Mg2Cr3O8 in P63mc
functional: r²SCAN+U
n-type DOS effective mass: 8.0 m_0
NC (300 K): 5.7e+20 cm^-3
gap to the next-higher conduction band in the same spin channel: 0.00 eV
absolute energy difference between the majority- and minority-spin conduction band edges: 1.88 eV
hole effective mass: 7.4 m_0
mh* (DOS): 7.8 m_0